{"compound": "AgPdGaO4", "space_group": "Imma", "method": "r²SCAN", "electron DOS effective mass [m0]": 0.52, "effective conduction band density of states (300 K) [cm^-3]": 9.5e+18, "gap to the next-higher conduction band [eV]": 0.60, "hole mass [m0]": 2.6, "hole density-of-states effective mass [m0]": 4.3, "Nv at 300 K [cm^-3]": 2.2e+20}
{"compound": "magnesium cadmium zinc oxide (Mg2CdZnO4)", "space_group": "I-42m, #121", "method": "r²SCAN", "electron DOS effective mass [m0]": 0.28, "effective conduction band density of states (300 K) [cm^-3]": 3.7e+18, "gap to the next-higher conduction band [eV]": 4.27, "hole mass [m0]": 2.4, "hole density-of-states effective mass [m0]": 4.2, "Nv at 300 K [cm^-3]": 2.1e+20}
{"compound": "HfSe4Br2Cl4", "space_group": "P-1, #2", "method": "r²SCAN+rVV10", "electron DOS effective mass [m0]": 4.6, "effective conduction band density of states (300 K) [cm^-3]": 2.5e+20, "gap to the next-higher conduction band [eV]": 1.06, "hole mass [m0]": 3.5, "hole density-of-states effective mass [m0]": 6.6, "Nv at 300 K [cm^-3]": 4.3e+20}
{"compound": "barium vanadium fluoride (BaVF6)", "space_group": "P-1, #2", "method": "r²SCAN+U", "electron DOS effective mass [m0]": 4.3, "effective conduction band density of states (300 K) [cm^-3]": 2.3e+20, "separation between the lowest conduction band and the next one of the same spin [eV]": 0.02, "energy of the opposite-spin conduction band minimum above the CBM [eV]": 0.75, "hole mass [m0]": 28, "hole density-of-states effective mass [m0]": 14}
{"compound": "magnesium gallium chromium oxide (MgGaCrO4)", "space_group": "P4_122, #91", "method": "r²SCAN+U", "electron DOS effective mass [m0]": 3.4, "effective conduction band density of states (300 K) [cm^-3]": 1.5e+20, "separation between the lowest conduction band and the next one of the same spin [eV]": 0.00, "hole mass [m0]": 24, "hole density-of-states effective mass [m0]": 25, "Nv at 300 K [cm^-3]": 3.1e+21}
{"compound": "C7H5Cl2O2Re", "space_group": "P2_1/m, #11", "method": "r²SCAN+rVV10", "electron DOS effective mass [m0]": 1.8, "effective conduction band density of states (300 K) [cm^-3]": 6.2e+19, "gap to the next-higher conduction band [eV]": 0.11, "hole mass [m0]": 5.0, "hole density-of-states effective mass [m0]": 9.4, "Nv at 300 K [cm^-3]": 7.2e+20}
{"compound": "C11H9FN2O2", "space_group": "P-1, #2", "method": "r²SCAN+rVV10", "electron DOS effective mass [m0]": 7.4, "effective conduction band density of states (300 K) [cm^-3]": 5e+20, "gap to the next-higher conduction band [eV]": 0.25, "hole mass [m0]": 5.0, "hole density-of-states effective mass [m0]": 4.9, "Nv at 300 K [cm^-3]": 2.7e+20}
{"compound": "RbBeRhSe3", "space_group": "Cmcm", "method": "r²SCAN", "electron DOS effective mass [m0]": 5.2, "effective conduction band density of states (300 K) [cm^-3]": 3e+20, "gap to the next-higher conduction band [eV]": 0.69, "hole mass [m0]": 1.7, "hole density-of-states effective mass [m0]": 7.2, "Nv at 300 K [cm^-3]": 4.9e+20}
{"compound": "C16H12FIO2S", "space_group": "P-1, #2", "method": "r²SCAN+rVV10", "electron DOS effective mass [m0]": 7.8, "effective conduction band density of states (300 K) [cm^-3]": 5.5e+20, "gap to the next-higher conduction band [eV]": 0.01, "hole mass [m0]": 3.1, "hole density-of-states effective mass [m0]": 4.5, "Nv at 300 K [cm^-3]": 2.4e+20}
{"compound": "CsHg2MnBr8", "space_group": "P-1", "method": "r²SCAN+U+rVV10", "electron DOS effective mass [m0]": 1.5, "effective conduction band density of states (300 K) [cm^-3]": 4.8e+19, "separation between the lowest conduction band and the next one of the same spin [eV]": 2.24, "energy of the opposite-spin conduction band minimum above the CBM [eV]": 1.85, "hole mass [m0]": 1.7, "hole density-of-states effective mass [m0]": 1.7}
{"compound": "tetragonal CuI", "method": "r²SCAN+rVV10", "electron DOS effective mass [m0]": 0.23, "effective conduction band density of states (300 K) [cm^-3]": 2.8e+18, "gap to the next-higher conduction band [eV]": 1.31, "hole mass [m0]": 0.76, "hole density-of-states effective mass [m0]": 1.9, "Nv at 300 K [cm^-3]": 6.6e+19, "lab value": "CuI (F-43m): hole mass 1.4 m_e (from emission band temperature shift, exciton-electron collision emission)"}
{"compound": "potassium sodium protactinium fluoride (KNaPaF6)", "space_group": "P-3, #147", "method": "r²SCAN", "electron DOS effective mass [m0]": 40, "effective conduction band density of states (300 K) [cm^-3]": 6.3e+21, "separation between the lowest conduction band and the next one of the same spin [eV]": 0.11, "hole density-of-states effective mass [m0]": 38, "Nv at 300 K [cm^-3]": 5.9e+21}